First-principles data

Within DFT-r2SCAN, BGaLaNi₃ (P6/mmm) is found to have an electrons per atom (filled shells, Ga 4s) of 1.1, a band centre from the Fermi level (filled shells, Ga 4s) of -7.19 eV, an electrons per atom (filled shells, Ga 4p) of 2.3, a band centre from the Fermi level (filled shells, Ga 4p) of -3.35 eV, an electrons per atom (filled shells, B 2p) of 2.7 and a band centre from the Fermi level (filled shells, B 2p) of -4.19 eV.
Cl₆Co₂Fe (Ibam) was studied in r2SCAN+U+rVV10, where its electrons per atom (filled shells, Co 3d) equals 7.2, its band centre from the valence band top (filled shells, Co 3d) equals -3.66 eV, its electrons per atom (filled shells, Fe 3d) equals 6.2, its band centre from the valence band top (filled shells, Fe 3d) equals -3.59 eV, its electrons per atom (filled shells, Cl 3p) equals 5.6 and its band centre from the valence band top (filled shells, Cl 3p) equals -2.78 eV.
Within DFT-r2SCAN, Al₄Am₃LaO₁₂ (C2) is found to have an electrons per atom (filled shells, La 5d) of 1.2, a band centre from the valence band top (filled shells, La 5d) of -4.50 eV, an electrons per atom (filled shells, La 4f) of 0.2, a band centre from the valence band top (filled shells, La 4f) of -3.52 eV, an electrons per atom (filled shells, Al 3p) of 0.6 and a band centre from the valence band top (filled shells, Al 3p) of -5.80 eV.
Cs₃KS₆Th₂ (C2/m) was studied in r2SCAN+rVV10, where its electrons per atom (filled shells, Cs 5p) equals 6.0, its band centre from the valence band top (filled shells, Cs 5p) equals -7.96 eV, its electrons per atom (filled shells, K 3p) equals 6.0, its band centre from the valence band top (filled shells, K 3p) equals -12.33 eV, its electrons per atom (filled shells, Th 6d) equals 2.2 and its electrons per atom (filled shells, Th 5f) equals 0.6.
Within DFT-r2SCAN, Ba₃EuNb₂O₉ (P3̄m1) is found to have an electrons per atom (filled shells, Ba 5p) of 5.9, a band centre from the Fermi level (filled shells, Ba 5p) of -14.16 eV, an electrons per atom (filled shells, Eu 5d) of 1.1, a band centre from the Fermi level (filled shells, Eu 5d) of -5.49 eV, an electrons per atom (filled shells, Eu 4f) of 6.7 and a band centre from the Fermi level (filled shells, Eu 4f) of -0.34 eV.
Within DFT-r2SCAN, Ta2MoMn (Pmma) is found to have an electrons per atom (filled shells, Ta 5d) of 3.9, a band centre from the Fermi level (filled shells, Ta 5d) of -2.42 eV, an electrons per atom (filled shells, Mo 4d) of 5.4, a band centre from the Fermi level (filled shells, Mo 4d) of -2.21 eV, an electrons per atom (filled shells, Mn 3d) of 5.9 and a band centre from the Fermi level (filled shells, Mn 3d) of -1.68 eV.
Within DFT-r2SCAN, Ca₂GaIr₄Si₃ (P4̄m2) is found to have an electrons per atom (filled shells, Ir 5d) of 8.2, a band centre from the Fermi level (filled shells, Ir 5d) of -3.33 eV, an electrons per atom (filled shells, Ga 4s) of 1.2, a band centre from the Fermi level (filled shells, Ga 4s) of -7.32 eV, an electrons per atom (filled shells, Ga 4p) of 2.2 and a band centre from the Fermi level (filled shells, Ga 4p) of -4.21 eV.
In₃MgSn₄ (P4/mmm) was studied in DFT-r2SCAN, where its electrons per atom (filled shells, Sn 5p) equals 2.5 and its band centre from the Fermi level (filled shells, Sn 5p) equals -3.01 eV.
Within DFT-r2SCAN, CdPd₂Zr (Fm3̄m) is found to have an electrons per atom (filled shells, Zr 4d) of 3.0, a band centre from the Fermi level (filled shells, Zr 4d) of -2.58 eV, an electrons per atom (filled shells, Pd 4d) of 9.3, a band centre from the Fermi level (filled shells, Pd 4d) of -3.42 eV, an electrons per atom (filled shells, Cd 4d) of 9.9 and a band centre from the Fermi level (filled shells, Cd 4d) of -8.99 eV.
C₂₀H₂₈N₆O₆S₂ (P1̄) was studied in r2SCAN+rVV10, where its electrons per atom (filled shells, N 2p) equals 4.2, its band centre from the valence band top (filled shells, N 2p) equals -5.55 eV, its electrons per atom (filled shells, S 3p) equals 1.4 and its band centre from the valence band top (filled shells, S 3p) equals -6.94 eV.
KLi₃O₁₂Pa₄ (Im3̄) was studied in DFT-r2SCAN, where its electrons per atom (filled shells, O 2p) equals 4.7 and its band centre from the valence band top (filled shells, O 2p) equals -1.68 eV.
Cu₃GaZn₂ (Cmmm) was studied in DFT-r2SCAN, where its electrons per atom (filled shells, Ga 4p) equals 3.1 and its band centre from the Fermi level (filled shells, Ga 4p) equals -4.33 eV.
C₁₉H₁₈N₂O (Cc) was studied in r2SCAN+rVV10, where its electrons per atom (filled shells, N 2p) equals 3.6 and its band centre from the valence band top (filled shells, N 2p) equals -5.94 eV.
Ca₄Rh (I4₁/amd) was studied in DFT-r2SCAN, where its electrons per atom (filled shells, Rh 4d) equals 9.1 and its band centre from the Fermi level (filled shells, Rh 4d) equals -1.95 eV.
Cr₄F₁₁O (P2) was studied in r2SCAN+U, where its electrons per atom (filled shells, Cr 3d) equals 3.8, its band centre from the valence band top (filled shells, Cr 3d) equals -2.85 eV, its electrons per atom (filled shells, O 2p) equals 4.6, its band centre from the valence band top (filled shells, O 2p) equals -3.28 eV, its electrons per atom (filled shells, F 2p) equals 5.6 and its band centre from the valence band top (filled shells, F 2p) equals -4.36 eV.
Sc3CrGa3Ge2 (P-62m) was studied in DFT-r2SCAN, where its electrons per atom (filled shells, Sc 3d) equals 1.9, its band centre from the Fermi level (filled shells, Sc 3d) equals -2.28 eV, its electrons per atom (filled shells, Cr 3d) equals 5.1, its band centre from the Fermi level (filled shells, Cr 3d) equals -2.21 eV, its electrons per atom (filled shells, Ga 4s) equals 1.1 and its band centre from the Fermi level (filled shells, Ga 4s) equals -7.12 eV.
Within DFT-r2SCAN, Pt2Sn (I4/mmm) is found to have an electrons per atom (filled shells, Pt 5d) of 9.1, a band centre from the Fermi level (filled shells, Pt 5d) of -3.20 eV, an electrons per atom (filled shells, Sn 5s) of 1.4, a band centre from the Fermi level (filled shells, Sn 5s) of -8.20 eV, an electrons per atom (filled shells, Sn 5p) of 2.5 and a band centre from the Fermi level (filled shells, Sn 5p) of -4.30 eV.
Within DFT-r2SCAN, ScSe₅Y₄ (I4/m) is found to have an electrons per atom (filled shells, Y 4d) of 2.2, an electrons per atom (filled shells, Sc 3d) of 1.9, a band centre from the Fermi level (filled shells, Sc 3d) of -2.93 eV, an electrons per atom (filled shells, Se 4p) of 4.6 and a band centre from the Fermi level (filled shells, Se 4p) of -5.30 eV.
MoTi₂V (F4̄3m) was studied in DFT-r2SCAN, where its electrons per atom (filled shells, Ti 3d) equals 2.9, its band centre from the Fermi level (filled shells, Ti 3d) equals -1.45 eV, its electrons per atom (filled shells, V 3d) equals 3.9, its band centre from the Fermi level (filled shells, V 3d) equals -1.56 eV, its electrons per atom (filled shells, Mo 4d) equals 5.5 and its band centre from the Fermi level (filled shells, Mo 4d) equals -1.85 eV.
Ag₂K₂Se₄Te (C2/m) was studied in r2SCAN+rVV10, where its electrons per atom (filled shells, K 3p) equals 6.0, its band centre from the Fermi level (filled shells, K 3p) equals -14.19 eV, its electrons per atom (filled shells, Ag 4d) equals 9.8, its band centre from the Fermi level (filled shells, Ag 4d) equals -3.86 eV, its electrons per atom (filled shells, Te 5s) equals 2.0 and its band centre from the Fermi level (filled shells, Te 5s) equals -11.90 eV.
Ag₃Au (Pmmm) was studied in DFT-r2SCAN, where its electrons per atom (filled shells, Ag 4d) equals 9.9, its band centre from the Fermi level (filled shells, Ag 4d) equals -4.74 eV, its electrons per atom (filled shells, Au 5d) equals 9.8 and its band centre from the Fermi level (filled shells, Au 5d) equals -4.35 eV.
I₂Se₂Ti (P1̄) was studied in r2SCAN+rVV10, where its electrons per atom (filled shells, Ti 3d) equals 2.8, its band centre from the valence band top (filled shells, Ti 3d) equals -2.06 eV, its electrons per atom (filled shells, Se 4p) equals 4.2, its band centre from the valence band top (filled shells, Se 4p) equals -3.25 eV, its electrons per atom (filled shells, I 5p) equals 5.3 and its band centre from the valence band top (filled shells, I 5p) equals -2.16 eV.
SbSe₂ (R3̄m) was studied in r2SCAN+rVV10, where its electrons per atom (filled shells, Sb 5s) equals 1.8, its band centre from the Fermi level (filled shells, Sb 5s) equals -9.18 eV, its electrons per atom (filled shells, Sb 5p) equals 2.5, its electrons per atom (filled shells, Se 4p) equals 4.4 and its band centre from the Fermi level (filled shells, Se 4p) equals -2.77 eV.
Within r2SCAN+rVV10, CH₈AsN₃O₄ (P2₁/c) is found to have an electrons per atom (filled shells, C 2p) of 1.8, a band centre from the valence band top (filled shells, C 2p) of -5.96 eV, an electrons per atom (filled shells, H 1s) of 0.5, a band centre from the valence band top (filled shells, H 1s) of -7.12 eV, an electrons per atom (filled shells, As 4s) of 0.6 and a band centre from the valence band top (filled shells, As 4s) of -9.01 eV.
Within DFT-r2SCAN, GaInMg₂ (P4/mmm) is found to have an electrons per atom (filled shells, Ga 4p) of 2.8 and a band centre from the Fermi level (filled shells, Ga 4p) of -2.90 eV.
Cu₃La₂Pt (Pmm2) was studied in DFT-r2SCAN, where its electrons per atom (filled shells, La 5d) equals 2.2, its band centre from the Fermi level (filled shells, La 5d) equals -2.56 eV, its electrons per atom (filled shells, La 4f) equals 0.2, its band centre from the Fermi level (filled shells, La 4f) equals -2.25 eV, its electrons per atom (filled shells, Pt 5d) equals 9.0 and its band centre from the Fermi level (filled shells, Pt 5d) equals -3.40 eV.
COTi₃ (C2/c) was studied in DFT-r2SCAN, where its electrons per atom (filled shells, Ti 3d) equals 2.8, its band centre from the Fermi level (filled shells, Ti 3d) equals -2.50 eV, its electrons per atom (filled shells, C 2p) equals 3.4, its band centre from the Fermi level (filled shells, C 2p) equals -4.02 eV, its electrons per atom (filled shells, O 2p) equals 5.0 and its band centre from the Fermi level (filled shells, O 2p) equals -7.34 eV.
Within DFT-r2SCAN, LiCm₂RuO₆ (P2₁/c) is found to have an electrons per atom (filled shells, O 2p) of 4.8 and a band centre from the valence band top (filled shells, O 2p) of -2.92 eV.
Within DFT-r2SCAN, Bi₂O₂S (P3̄m1) is found to have an electrons per atom (filled shells, Bi 6s) of 1.9, a band centre from the valence band top (filled shells, Bi 6s) of -8.94 eV, an electrons per atom (filled shells, Bi 6p) of 1.5, a band centre from the valence band top (filled shells, Bi 6p) of -3.82 eV, an electrons per atom (filled shells, O 2p) of 5.0 and a band centre from the valence band top (filled shells, O 2p) of -3.06 eV.
Within r2SCAN+rVV10, (CH₆N₃)(BF₄) (R3m) is found to have an electrons per atom (filled shells, N 2p) of 4.2, a band centre from the valence band top (filled shells, N 2p) of -4.69 eV, an electrons per atom (filled shells, F 2p) of 5.6 and a band centre from the valence band top (filled shells, F 2p) of -4.13 eV.
Within DFT-r2SCAN, Al₃La₂PdZn₄ (P4̄m2) is found to have an electrons per atom (filled shells, La 5d) of 2.4, a band centre from the Fermi level (filled shells, La 5d) of -2.11 eV, an electrons per atom (filled shells, La 4f) of 0.2, a band centre from the Fermi level (filled shells, La 4f) of -1.53 eV, an electrons per atom (filled shells, Pd 4d) of 9.4 and a band centre from the Fermi level (filled shells, Pd 4d) of -3.03 eV.
AgIO₆Pt (P3̄1c) was studied in DFT-r2SCAN, where its electrons per atom (filled shells, Ag 4d) equals 9.8, its band centre from the valence band top (filled shells, Ag 4d) equals -1.33 eV, its electrons per atom (filled shells, Pt 5d) equals 7.6, its band centre from the valence band top (filled shells, Pt 5d) equals -4.13 eV, its electrons per atom (filled shells, I 5p) equals 1.6 and its band centre from the valence band top (filled shells, I 5p) equals -7.50 eV.